compound, symmetry, system, method, 0–0 transition energy for hole capture starting from charge state -1 [eV], relaxation energy for hole capture in charge state -1 [eV], average phonon energy for hole capture in charge state -1 [meV], lower limit on the Huang–Rhys factor for hole capture by a center of charge -1, classical barrier height E_b for nonradiative h⁺ capture at q = -1 [eV], luminescence peak if a centre of charge -1 captures a hole radiatively [eV]
CH₁₀AlFN₂O₆P₂, #63, "Vac_H center, site 8f at 0 0.52 0.63", r2SCAN+rVV10 with HSE06 band edges, 4.04, 1.17, 108, 10.8, 1.77, 2.87